Benchmark for niccolite (NiAs)

Entropy at 300 K. Calculations give 68.4 J/(K mol NiAs) with PET-OMAD-S (machine-learned potential) and 66.62 J/(K mol NiAs) with GGA-PBEsol. Experiment gives 45.4 J/(mol K) (standard entropy, 298.15 K).

Lattice constant a. Calculations give 3.601 Å with GGA-PBEsol, 3.602 Å with r²SCAN and 3.649 Å with GGA-PBE. Experiment gives 3.61 Å (NiAs type, composition may deviate from nominal), 3.619 Å (NiAs type), 3.618 Å (niccolite, 298 K, X-ray diffraction) and 3.62 Å (NiAs type).

Formation energy. Calculations give -0.311 eV/atom with r²SCAN+rVV10, -0.239 eV/atom with revPBE, -0.334 eV/atom with GGA-PBEsol, -0.299 eV/atom with LDA, -0.251 eV/atom with r²SCAN-L, -0.292 eV/atom with r²SCAN, -0.299 eV/atom with SevenNet-0 (machine-learned potential), -0.281 eV/atom with GGA-PBE, -0.199 eV/atom with PW91, -0.283 eV/atom with PET-OMat-S (machine-learned potential) and -0.288 eV/atom with MACE-MPA-0 (machine-learned potential). Measurements give -73.291 kJ/mol, or -0.37981 eV/atom (formation enthalpy, single crystal, 298.15 K), -72 kJ/mol, or -0.373 eV/atom (formation enthalpy, hexagonal, 298 K) and -73.3 kJ/mol, or -0.38 eV/atom (formation enthalpy, 298.15 K).